Simulation summary

| crystal | space group | measured | theory | remark | result |
|---|---|---|---|---|---|
| N₃ScY₂ | P-3m1 | - | r²SCAN | - | lattice thermal conductivity along the a axis at 300 K from the Boltzmann transport equation with r2SCAN 12.13 W/(m·K); lattice contribution to the thermal conductivity along b at 300 K (Boltzmann transport, r2SCAN meta-GGA) 12.13 W/(m·K); κ_ph ∥ c (300 K, BTE, r2SCAN) 11.27 W/(m·K); mean free path above which phonons carry half of the heat at 300 K (Boltzmann transport, r²SCAN) 20.1 nm; average LTC at 300 K excluding isotope scattering, from r2SCAN Boltzmann transport calculations 11.85 W/(m·K); Γ_4ph/Γ_total of heat-carrying phonons at 300 K (r2SCAN, BTE) 8.9 % |
| HgTe₃Zn₂ | Cc | - | r²SCAN | - | lattice thermal conductivity along the a axis at 300 K from the Boltzmann transport equation with r2SCAN 1.79 W/(m·K); lattice contribution to the thermal conductivity along b at 300 K (Boltzmann transport, r2SCAN meta-GGA) 1.56 W/(m·K); κ_ph ∥ c (300 K, BTE, r2SCAN) 1.84 W/(m·K); mean free path above which phonons carry half of the heat at 300 K (Boltzmann transport, r²SCAN) 112.6 nm; average LTC at 300 K excluding isotope scattering, from r2SCAN Boltzmann transport calculations 1.76 W/(m·K); Γ_4ph/Γ_total of heat-carrying phonons at 300 K (r2SCAN, BTE) 22.7 % |
| Ni₂GeO₄ (nickel germanate) | Fd-3m | - | r²SCAN | without scattering by spins | lattice thermal conductivity along the a axis at 300 K from the Boltzmann transport equation with r2SCAN 35.89 W/(m·K); lattice contribution to the thermal conductivity along b at 300 K (Boltzmann transport, r2SCAN meta-GGA) 35.89 W/(m·K); κ_ph ∥ c (300 K, BTE, r2SCAN) 35.89 W/(m·K); average LTC at 300 K excluding isotope scattering, from r2SCAN Boltzmann transport calculations 37.08 W/(m·K); r2SCAN-BTE phonon thermal conductivity at 300 K, maximised over all directions 35.89 W/(m·K) |
| As₅In₇S₃ | Cm | - | r²SCAN+rVV10 | - | lattice thermal conductivity along the a axis at 300 K from the Boltzmann transport equation with r2SCAN 4.86 W/(m·K); lattice contribution to the thermal conductivity along b at 300 K (Boltzmann transport, r2SCAN meta-GGA) 5.47 W/(m·K); κ_ph ∥ c (300 K, BTE, r2SCAN) 2.25 W/(m·K); mean free path above which phonons carry half of the heat at 300 K (Boltzmann transport, r²SCAN) 115.6 nm; average LTC at 300 K excluding isotope scattering, from r2SCAN Boltzmann transport calculations 4.10 W/(m·K); Γ_4ph/Γ_total of heat-carrying phonons at 300 K (r2SCAN, BTE) 25.0 % |
| β-lithium sulfate | - | - | r²SCAN+rVV10 | - | lattice thermal conductivity along the a axis at 300 K from the Boltzmann transport equation with r2SCAN 2.92 W/(m·K); lattice contribution to the thermal conductivity along b at 300 K (Boltzmann transport, r2SCAN meta-GGA) 3.45 W/(m·K); κ_ph ∥ c (300 K, BTE, r2SCAN) 2.97 W/(m·K); mean free path above which phonons carry half of the heat at 300 K (Boltzmann transport, r²SCAN) 25.9 nm; average LTC at 300 K excluding isotope scattering, from r2SCAN Boltzmann transport calculations 3.08 W/(m·K); Γ_4ph/Γ_total of heat-carrying phonons at 300 K (r2SCAN, BTE) 36.9 % |
| CaSc2O4 | Pnma | - | r²SCAN | - | lattice thermal conductivity along the a axis at 300 K from the Boltzmann transport equation with r2SCAN 4.84 W/(m·K); lattice contribution to the thermal conductivity along b at 300 K (Boltzmann transport, r2SCAN meta-GGA) 11.49 W/(m·K); κ_ph ∥ c (300 K, BTE, r2SCAN) 4.78 W/(m·K); mean free path above which phonons carry half of the heat at 300 K (Boltzmann transport, r²SCAN) 20.1 nm; average LTC at 300 K excluding isotope scattering, from r2SCAN Boltzmann transport calculations 7.07 W/(m·K); Γ_4ph/Γ_total of heat-carrying phonons at 300 K (r2SCAN, BTE) 8.9 % |
| BaBi₂O₄ | C2/m | - | r²SCAN+rVV10 | - | lattice thermal conductivity along the a axis at 300 K from the Boltzmann transport equation with r2SCAN 0.93 W/(m·K); lattice contribution to the thermal conductivity along b at 300 K (Boltzmann transport, r2SCAN meta-GGA) 5.06 W/(m·K); κ_ph ∥ c (300 K, BTE, r2SCAN) 1.32 W/(m·K); mean free path above which phonons carry half of the heat at 300 K (Boltzmann transport, r²SCAN) 10.3 nm; average LTC at 300 K excluding isotope scattering, from r2SCAN Boltzmann transport calculations 2.44 W/(m·K); Γ_4ph/Γ_total of heat-carrying phonons at 300 K (r2SCAN, BTE) 8.5 % |
| Ag2MgSiTeSe3 | Cm | - | r²SCAN | - | lattice thermal conductivity along the a axis at 300 K from the Boltzmann transport equation with r2SCAN 0.75 W/(m·K); lattice contribution to the thermal conductivity along b at 300 K (Boltzmann transport, r2SCAN meta-GGA) 0.89 W/(m·K); κ_ph ∥ c (300 K, BTE, r2SCAN) 0.63 W/(m·K); mean free path above which phonons carry half of the heat at 300 K (Boltzmann transport, r²SCAN) 8.4 nm; average LTC at 300 K excluding isotope scattering, from r2SCAN Boltzmann transport calculations 0.76 W/(m·K); 4-phonon to total scattering rate ratio τ_4ph⁻¹/τ_tot⁻¹ for heat-carrying modes at 300 K (r2SCAN) 25.6 % |
| GdLuO₃ | C2 | - | r²SCAN | without scattering by spins | lattice thermal conductivity along the a axis at 300 K from the Boltzmann transport equation with r2SCAN 9.45 W/(m·K); lattice contribution to the thermal conductivity along b at 300 K (Boltzmann transport, r2SCAN meta-GGA) 9.40 W/(m·K); κ_ph ∥ c (300 K, BTE, r2SCAN) 9.59 W/(m·K); average LTC at 300 K excluding isotope scattering, from r2SCAN Boltzmann transport calculations 9.73 W/(m·K); r2SCAN-BTE phonon thermal conductivity at 300 K, maximised over all directions 10.28 W/(m·K) |
| Bi₄Cu₃La₃ | I-43d | - | r²SCAN | - | lattice thermal conductivity along the a axis at 300 K from the Boltzmann transport equation with r2SCAN 2.36 W/(m·K); lattice contribution to the thermal conductivity along b at 300 K (Boltzmann transport, r2SCAN meta-GGA) 2.36 W/(m·K); κ_ph ∥ c (300 K, BTE, r2SCAN) 2.36 W/(m·K); mean free path above which phonons carry half of the heat at 300 K (Boltzmann transport, r²SCAN) 30.2 nm; average LTC at 300 K excluding isotope scattering, from r2SCAN Boltzmann transport calculations 2.38 W/(m·K); Γ_4ph/Γ_total of heat-carrying phonons at 300 K (r2SCAN, BTE) 5.5 % |
| CuGa₃P₂Se₂ | P-4m2 | - | r²SCAN+rVV10 | - | lattice thermal conductivity along the a axis at 300 K from the Boltzmann transport equation with r2SCAN 13.58 W/(m·K); lattice contribution to the thermal conductivity along b at 300 K (Boltzmann transport, r2SCAN meta-GGA) 13.58 W/(m·K); κ_ph ∥ c (300 K, BTE, r2SCAN) 7.23 W/(m·K); mean free path above which phonons carry half of the heat at 300 K (Boltzmann transport, r²SCAN) 152.3 nm; average LTC at 300 K excluding isotope scattering, from r2SCAN Boltzmann transport calculations 11.71 W/(m·K); Γ_4ph/Γ_total of heat-carrying phonons at 300 K (r2SCAN, BTE) 12.6 % |
| Ag₃S₄Ta | P-43m | - | r²SCAN | - | lattice thermal conductivity along the a axis at 300 K from the Boltzmann transport equation with r2SCAN 2.11 W/(m·K); lattice contribution to the thermal conductivity along b at 300 K (Boltzmann transport, r2SCAN meta-GGA) 2.11 W/(m·K); κ_ph ∥ c (300 K, BTE, r2SCAN) 2.11 W/(m·K); mean free path above which phonons carry half of the heat at 300 K (Boltzmann transport, r²SCAN) 80.4 nm; average LTC at 300 K excluding isotope scattering, from r2SCAN Boltzmann transport calculations 2.12 W/(m·K); Γ_4ph/Γ_total of heat-carrying phonons at 300 K (r2SCAN, BTE) 37.1 % |
| InSnTe | R-3m | - | r²SCAN+rVV10 | - | lattice thermal conductivity along the a axis at 300 K from the Boltzmann transport equation with r2SCAN 6.09 W/(m·K); lattice contribution to the thermal conductivity along b at 300 K (Boltzmann transport, r2SCAN meta-GGA) 6.09 W/(m·K); mean free path above which phonons carry half of the heat at 300 K (Boltzmann transport, r²SCAN) 81.8 nm; average LTC at 300 K excluding isotope scattering, from r2SCAN Boltzmann transport calculations 4.54 W/(m·K); Γ_4ph/Γ_total of heat-carrying phonons at 300 K (r2SCAN, BTE) 15.0 %; r2SCAN-BTE phonon thermal conductivity at 300 K, maximised over all directions 6.09 W/(m·K) |
| CdGaSSb | R3m | - | r²SCAN | - | lattice thermal conductivity along the a axis at 300 K from the Boltzmann transport equation with r2SCAN 12.05 W/(m·K); lattice contribution to the thermal conductivity along b at 300 K (Boltzmann transport, r2SCAN meta-GGA) 12.05 W/(m·K); κ_ph ∥ c (300 K, BTE, r2SCAN) 10.24 W/(m·K); mean free path above which phonons carry half of the heat at 300 K (Boltzmann transport, r²SCAN) 133.3 nm; average LTC at 300 K excluding isotope scattering, from r2SCAN Boltzmann transport calculations 11.69 W/(m·K); Γ_4ph/Γ_total of heat-carrying phonons at 300 K (r2SCAN, BTE) 17.0 % |
| zinc-blende beryllium sulfide | F-43m | - | r²SCAN | - | lattice thermal conductivity along the a axis at 300 K from the Boltzmann transport equation with r2SCAN 149.90 W/(m·K); lattice contribution to the thermal conductivity along b at 300 K (Boltzmann transport, r2SCAN meta-GGA) 149.90 W/(m·K); κ_ph ∥ c (300 K, BTE, r2SCAN) 149.90 W/(m·K); mean free path above which phonons carry half of the heat at 300 K (Boltzmann transport, r²SCAN) 153.3 nm; average LTC at 300 K excluding isotope scattering, from r2SCAN Boltzmann transport calculations 162.52 W/(m·K); Γ_4ph/Γ_total of heat-carrying phonons at 300 K (r2SCAN, BTE) 5.1 % |
| Cd₅Li₂O₅ | C2/m | - | r²SCAN | without scattering by electrons; metallic, and in good metals electrons carry most of the heat; the lattice part leaves out scattering by electrons, so may be too high | lattice thermal conductivity along the a axis at 300 K from the Boltzmann transport equation with r2SCAN 3.21 W/(m·K); lattice contribution to the thermal conductivity along b at 300 K (Boltzmann transport, r2SCAN meta-GGA) 3.92 W/(m·K); κ_ph ∥ c (300 K, BTE, r2SCAN) 1.70 W/(m·K); average LTC at 300 K excluding isotope scattering, from r2SCAN Boltzmann transport calculations 2.96 W/(m·K); r2SCAN-BTE phonon thermal conductivity at 300 K, maximised over all directions 3.92 W/(m·K) |
| As₂CuYZn | P3m1 | - | r²SCAN | - | lattice thermal conductivity along the a axis at 300 K from the Boltzmann transport equation with r2SCAN 4.14 W/(m·K); lattice contribution to the thermal conductivity along b at 300 K (Boltzmann transport, r2SCAN meta-GGA) 4.14 W/(m·K); κ_ph ∥ c (300 K, BTE, r2SCAN) 1.50 W/(m·K); mean free path above which phonons carry half of the heat at 300 K (Boltzmann transport, r²SCAN) 31.8 nm; average LTC at 300 K excluding isotope scattering, from r2SCAN Boltzmann transport calculations 3.27 W/(m·K); Γ_4ph/Γ_total of heat-carrying phonons at 300 K (r2SCAN, BTE) 19.2 % |
| Sb₂Te₃ (antimony telluride) | R-3m | thermal conductivity = 4 W/(m K) (in the basal plane, bulk, approximate), thermal conductivity = 1 W/(m K) (along c, bulk, approximate) | r²SCAN+rVV10 | - | lattice thermal conductivity along the a axis at 300 K from the Boltzmann transport equation with r2SCAN 2.05 W/(m·K); lattice contribution to the thermal conductivity along b at 300 K (Boltzmann transport, r2SCAN meta-GGA) 2.05 W/(m·K); κ_ph ∥ c (300 K, BTE, r2SCAN) 0.72 W/(m·K); mean free path above which phonons carry half of the heat at 300 K (Boltzmann transport, r²SCAN) 15.1 nm; average LTC at 300 K excluding isotope scattering, from r2SCAN Boltzmann transport calculations 1.62 W/(m·K); Γ_4ph/Γ_total of heat-carrying phonons at 300 K (r2SCAN, BTE) 9.3 % |
| GdInO₃ (gadolinium indate) | P6₃cm | - | r²SCAN | without scattering by spins | lattice thermal conductivity along the a axis at 300 K from the Boltzmann transport equation with r2SCAN 11.65 W/(m·K); lattice contribution to the thermal conductivity along b at 300 K (Boltzmann transport, r2SCAN meta-GGA) 11.65 W/(m·K); κ_ph ∥ c (300 K, BTE, r2SCAN) 13.25 W/(m·K); average LTC at 300 K excluding isotope scattering, from r2SCAN Boltzmann transport calculations 12.38 W/(m·K); r2SCAN-BTE phonon thermal conductivity at 300 K, maximised over all directions 13.25 W/(m·K) |
| Al₂Ca₃P₄ | C2/c | - | r²SCAN+rVV10 | - | lattice thermal conductivity along the a axis at 300 K from the Boltzmann transport equation with r2SCAN 3.43 W/(m·K); lattice contribution to the thermal conductivity along b at 300 K (Boltzmann transport, r2SCAN meta-GGA) 3.24 W/(m·K); κ_ph ∥ c (300 K, BTE, r2SCAN) 2.72 W/(m·K); mean free path above which phonons carry half of the heat at 300 K (Boltzmann transport, r²SCAN) 29.3 nm; average LTC at 300 K excluding isotope scattering, from r2SCAN Boltzmann transport calculations 3.14 W/(m·K); Γ_4ph/Γ_total of heat-carrying phonons at 300 K (r2SCAN, BTE) 12.5 % |
| orthorhombic SiS2 | Ibam | - | r²SCAN+rVV10 | - | lattice thermal conductivity along the a axis at 300 K from the Boltzmann transport equation with r2SCAN 1.08 W/(m·K); lattice contribution to the thermal conductivity along b at 300 K (Boltzmann transport, r2SCAN meta-GGA) 1.22 W/(m·K); κ_ph ∥ c (300 K, BTE, r2SCAN) 34.77 W/(m·K); mean free path above which phonons carry half of the heat at 300 K (Boltzmann transport, r²SCAN) 28.3 nm; average LTC at 300 K excluding isotope scattering, from r2SCAN Boltzmann transport calculations 12.58 W/(m·K); Γ_4ph/Γ_total of heat-carrying phonons at 300 K (r2SCAN, BTE) 21.0 % |
| MgB4 | Pnma | - | r²SCAN | - | lattice thermal conductivity along the a axis at 300 K from the Boltzmann transport equation with r2SCAN 10.03 W/(m·K); lattice contribution to the thermal conductivity along b at 300 K (Boltzmann transport, r2SCAN meta-GGA) 16.83 W/(m·K); κ_ph ∥ c (300 K, BTE, r2SCAN) 12.07 W/(m·K); mean free path above which phonons carry half of the heat at 300 K (Boltzmann transport, r²SCAN) 22.7 nm; average LTC at 300 K excluding isotope scattering, from r2SCAN Boltzmann transport calculations 14.09 W/(m·K); 4-phonon to total scattering rate ratio τ_4ph⁻¹/τ_tot⁻¹ for heat-carrying modes at 300 K (r2SCAN) 10.16 % |
| Be2SnSiAs4 | I-4 | - | r²SCAN | - | lattice thermal conductivity along the a axis at 300 K from the Boltzmann transport equation with r2SCAN 37.08 W/(m·K); lattice contribution to the thermal conductivity along b at 300 K (Boltzmann transport, r2SCAN meta-GGA) 37.08 W/(m·K); κ_ph ∥ c (300 K, BTE, r2SCAN) 30.08 W/(m·K); mean free path above which phonons carry half of the heat at 300 K (Boltzmann transport, r²SCAN) 331.6 nm; average LTC at 300 K excluding isotope scattering, from r2SCAN Boltzmann transport calculations 36.83 W/(m·K); Γ_4ph/Γ_total of heat-carrying phonons at 300 K (r2SCAN, BTE) 6.3 % |